First-principles data

orthorhombic CuBa₂O₃ (space group Immm)
functional: GAM
unit-cell volume (12 atoms): 217.3 Å³

monoclinic V₂MgC₄O₁₂ (space group C2)
functional: PBE+U
unit cell volume: 419.1 Å³
number of formula units Z: 2
volume per atom: 11.03 Å³

orthorhombic BiSeI (bismuth selenide iodide) (space group Pnma)
functional: DFT-PBEsol
conventional cell volume (Z = 4): 384.2 Å³

monoclinic Zn₅MnO₆ (space group Cm)
functional: DFT-r2SCAN
remark: not the ground state
cell volume: 289.2 Å³
number of formula units Z: 2

tetragonal Hf₃Ge₂ (space group P4/mbm)
functional: DFT-PBEsol
volume of the unit cell: 183.2 Å³
number of formula units Z: 2

B6O (space group R-3m)
functional: DFT-PBEsol
unit cell volume (hexagonal axes, 42 atoms): 306.3 Å³

tetragonal TiZrSr₂O₆ (space group I4/m)
functional: SevenNet-0 (machine-learned potential)
unit cell volume: 266.0 Å³
number of formula units Z: 2

GeSn11 (space group P31m)
functional: DFT-r2SCAN
cell volume: 410.0 Å³
number of atoms in the cell: 12

PbLa6O4(PO4)4 (space group P-1)
functional: DFT-HSE06
cell volume (31 atoms): 439.3 Å³

cubic InBi₃O (space group Pm3̄m)
functional: DFT-HSE06
unit-cell volume: 123.9 Å³
number of formula units Z: 1
volume per atom: 24.77 Å³

Ag6Ga (space group R-3m)
functional: DFT-r2SCAN
volume of the conventional unit cell (hexagonal axes, 21 atoms): 359.9 Å³

SrTiP2O8 (space group C2/m)
functional: r2SCAN+D3(BJ)-ATM
unit cell volume (Z = 2): 306.7 Å³

GdFe4Al8 (space group I4/mmm)
functional: DFT-r2SCAN
cell volume V: 381.9 Å³
number of atoms in the cell: 26

orthorhombic GaInMg₂Ba (space group Fmm2)
functional: DFT-HSE06
conventional cell volume: 561.1 Å³
number of atoms in the cell: 20

cubic BiInRb₂Cl₆ (space group Fm3̄m)
functional: DFT-PBEsol
volume of the conventional unit cell (40 atoms): 1376 Å³

rocksalt indium monoarsenide (space group Fm3̄m)
functional: PET-MAD-S 1.6 (machine-learned potential)
unit cell volume (Z = 4): 183.8 Å³

tetragonal SnTiSr₂O₆ (space group P4/mmm)
functional: SevenNet-l3i5 (machine-learned potential)
cell volume V (Z = 1): 130.8 Å³

tetragonal ordered Hg₀.₂₅Zn₀.₇₅Te (space group I4̄2m)
functional: DFT-r2SCAN
unit cell volume: 481.9 Å³
number of atoms in the cell: 16

trigonal RuScMnO₆ (space group P312)
functional: DFT-r2SCAN
conventional cell volume: 96.39 Å³
number of atoms in the cell: 9
volume per atom: 10.71 Å³

C15 Ni₂Ce
functional: DFT-PBE
conventional cell volume: 372.5 Å³
number of formula units Z: 8

antiperovskite tetracobalt nitride
functional: vdW-DF2
volume of the unit cell: 55.55 Å³
number of atoms in the cell: 5

Cr2AuSe4 (space group Fd-3m)
functional: DFT-PBEsol
unit cell volume: 1150 Å³
number of atoms in the cell: 56

TiMoC (space group R3m)
functional: DFT (LDA)
volume of the conventional unit cell (hexagonal axes, Z = 3): 110.1 Å³
volume per atom: 12.24 Å³

monoclinic Mg₂Zn₄Se₄TeS (space group Cm)
functional: DFT-PBEsol
conventional cell volume: 574.7 Å³
number of formula units Z: 2